Computed values

C12H20S6 [I41/a] by r²SCAN+rVV10 → C 2p orbital occupancy per atom 3.2, H 1s orbital occupancy per atom 0.7, centroid of the occupied H 1s PDOS (E_VBM = 0) -5.24 eV, S 3p orbital occupancy per atom 4.1, centroid of the occupied S 3p PDOS (E_VBM = 0) -2.90 eV
Nb4Co2C [Fd-3m] by DFT (r2SCAN) → Nb 4d orbital occupancy per atom 4.2, barycentre of the filled part of the Nb 4d band referenced to the Fermi energy -2.46 eV, Co 3d orbital occupancy per atom 7.7, barycentre of the filled part of the Co 3d band referenced to the Fermi energy -2.33 eV, C 2p orbital occupancy per atom 3.2, barycentre of the filled part of the C 2p band referenced to the Fermi energy -4.08 eV
Y2IrIn [P4/mmm] by DFT (r2SCAN) → In 5p orbital occupancy per atom 2.3, barycentre of the filled part of the In 5p band referenced to the Fermi energy -2.16 eV
Hg3SnTe2F6 [P-3m1] by r²SCAN+rVV10 → Hg 5d orbital occupancy per atom 9.9, centroid of the occupied Hg 5d PDOS (E_VBM = 0) -5.37 eV, Sn 5s orbital occupancy per atom 0.5, centroid of the occupied Sn 5s PDOS (E_VBM = 0) -6.34 eV, Sn 5p orbital occupancy per atom 0.7, centroid of the occupied Sn 5p PDOS (E_VBM = 0) -3.79 eV
CaRu2CP [Cmcm] by DFT (r2SCAN) → Ru 4d orbital occupancy per atom 7.4, barycentre of the filled part of the Ru 4d band referenced to the Fermi energy -3.16 eV, C 2p orbital occupancy per atom 3.2, barycentre of the filled part of the C 2p band referenced to the Fermi energy -4.24 eV, P 3p orbital occupancy per atom 3.7, barycentre of the filled part of the P 3p band referenced to the Fermi energy -4.80 eV
Ac2NpO5 [C2/c] by r²SCAN+U → Ac 6d orbital occupancy per atom 1.1, centroid of the occupied Ac 6d PDOS (E_VBM = 0) -3.57 eV, Ac 5f orbital occupancy per atom 0.4, centroid of the occupied Ac 5f PDOS (E_VBM = 0) -2.98 eV, Np 6d orbital occupancy per atom 1.4, centroid of the occupied Np 6d PDOS (E_VBM = 0) -3.91 eV
Ca2YInO [P4/mmm] by DFT (r2SCAN) → Y 4d orbital occupancy per atom 1.9, barycentre of the filled part of the Y 4d band referenced to the Fermi energy -2.36 eV, In 5s orbital occupancy per atom 1.4, barycentre of the filled part of the In 5s band referenced to the Fermi energy -5.59 eV, In 5p orbital occupancy per atom 3.4, barycentre of the filled part of the In 5p band referenced to the Fermi energy -1.45 eV
Gd3InS6 [Pnnm] by DFT (r2SCAN) → Gd 5d orbital occupancy per atom 1.8, Gd 4f orbital occupancy per atom 7.1, centroid of the occupied Gd 4f PDOS (E_VBM = 0) -4.53 eV, In 5s orbital occupancy per atom 0.9, centroid of the occupied In 5s PDOS (E_VBM = 0) -6.13 eV, In 5p orbital occupancy per atom 1.6
Gd2Co2I [P-6m2] by DFT (r2SCAN) → Gd 5d orbital occupancy per atom 2.3, barycentre of the filled part of the Gd 5d band referenced to the Fermi energy -2.51 eV, Gd 4f orbital occupancy per atom 7.0, barycentre of the filled part of the Gd 4f band referenced to the Fermi energy -5.85 eV, Co 3d orbital occupancy per atom 7.7, barycentre of the filled part of the Co 3d band referenced to the Fermi energy -2.70 eV
Ag2Nb4O7(SeO3)4 [P-1] by DFT (r2SCAN) → O 2p orbital occupancy per atom 4.8, centroid of the occupied O 2p PDOS (E_VBM = 0) -3.49 eV
VMo6 [R-3m] by DFT (r2SCAN) → V 3d orbital occupancy per atom 3.8, barycentre of the filled part of the V 3d band referenced to the Fermi energy -1.93 eV, Mo 4d orbital occupancy per atom 5.2, barycentre of the filled part of the Mo 4d band referenced to the Fermi energy -2.82 eV
PrTbYb2S6 [P21/m] by r²SCAN+rVV10 → Pr 5d orbital occupancy per atom 1.8, Tb 5d orbital occupancy per atom 1.8, Yb 5d orbital occupancy per atom 1.9, Yb 4f orbital occupancy per atom 13.3, barycentre of the filled part of the Yb 4f band referenced to the Fermi energy -1.66 eV, S 3p orbital occupancy per atom 4.7
Y3Ni4Sn4 [Immm] by DFT (r2SCAN) → Y 4d orbital occupancy per atom 2.1, barycentre of the filled part of the Y 4d band referenced to the Fermi energy -2.27 eV, Ni 3d orbital occupancy per atom 8.9, barycentre of the filled part of the Ni 3d band referenced to the Fermi energy -1.67 eV, Sn 5s orbital occupancy per atom 1.4, barycentre of the filled part of the Sn 5s band referenced to the Fermi energy -7.97 eV
NpIClF [R3m] by r²SCAN+rVV10 → Cl 3p orbital occupancy per atom 5.4, centroid of the occupied Cl 3p PDOS (E_VBM = 0) -3.90 eV, F 2p orbital occupancy per atom 5.4, centroid of the occupied F 2p PDOS (E_VBM = 0) -6.41 eV
Nb2VSe4 [C2/m] by DFT (r2SCAN) → Nb 4d orbital occupancy per atom 4.2, barycentre of the filled part of the Nb 4d band referenced to the Fermi energy -2.77 eV, V 3d orbital occupancy per atom 3.8, barycentre of the filled part of the V 3d band referenced to the Fermi energy -1.88 eV, Se 4p orbital occupancy per atom 4.5, barycentre of the filled part of the Se 4p band referenced to the Fermi energy -3.94 eV
La2Ni4PdAs3 [P-4m2] by DFT (r2SCAN) → La 5d orbital occupancy per atom 2.3, barycentre of the filled part of the La 5d band referenced to the Fermi energy -2.90 eV, La 4f orbital occupancy per atom 0.2, barycentre of the filled part of the La 4f band referenced to the Fermi energy -1.97 eV, Ni 3d orbital occupancy per atom 8.9, barycentre of the filled part of the Ni 3d band referenced to the Fermi energy -1.79 eV
Ti2RhGe2 [C2/m] by DFT (r2SCAN) → Ge 4p orbital occupancy per atom 3.0, barycentre of the filled part of the Ge 4p band referenced to the Fermi energy -3.80 eV
Ca5InGa4 [P4/mmm] by DFT (r2SCAN) → Ga 4p orbital occupancy per atom 2.7, barycentre of the filled part of the Ga 4p band referenced to the Fermi energy -1.47 eV
Cs3AsTe3 [C2/m] by r²SCAN+rVV10 → Te 5s orbital occupancy per atom 1.8, centroid of the occupied Te 5s PDOS (E_VBM = 0) -9.91 eV, Te 5p orbital occupancy per atom 4.8, centroid of the occupied Te 5p PDOS (E_VBM = 0) -1.30 eV
InSnS2 [P-1] by r²SCAN+rVV10 → S 3p orbital occupancy per atom 4.6, centroid of the occupied S 3p PDOS (E_VBM = 0) -3.17 eV
Sr2CaYTe4 [P2/m] by r²SCAN+rVV10 → Y 4d orbital occupancy per atom 2.1, Te 5s orbital occupancy per atom 1.8, barycentre of the filled part of the Te 5s band referenced to the Fermi energy -12.36 eV, Te 5p orbital occupancy per atom 5.1, barycentre of the filled part of the Te 5p band referenced to the Fermi energy -3.96 eV
CsTbS2 [R-3m] by r²SCAN+rVV10 → Cs 5p orbital occupancy per atom 6.0, centroid of the occupied Cs 5p PDOS (E_VBM = 0) -7.97 eV, Tb 5d orbital occupancy per atom 1.8, S 3p orbital occupancy per atom 4.9, centroid of the occupied S 3p PDOS (E_VBM = 0) -1.37 eV
Tl3Ac2PuS6 [C2/m] by r²SCAN+rVV10 → Tl 6s orbital occupancy per atom 1.9, centroid of the occupied Tl 6s PDOS (E_VBM = 0) -4.73 eV, Tl 6p orbital occupancy per atom 0.9, Ac 6d orbital occupancy per atom 1.7, Ac 5f orbital occupancy per atom 0.4, centroid of the occupied Ac 5f PDOS (E_VBM = 0) -2.88 eV
Rb2P2S6 [Immm] by r²SCAN+rVV10 → Rb 4p orbital occupancy per atom 6.0, centroid of the occupied Rb 4p PDOS (E_VBM = 0) -9.94 eV, P 3p orbital occupancy per atom 2.8, S 3p orbital occupancy per atom 4.6, centroid of the occupied S 3p PDOS (E_VBM = 0) -2.22 eV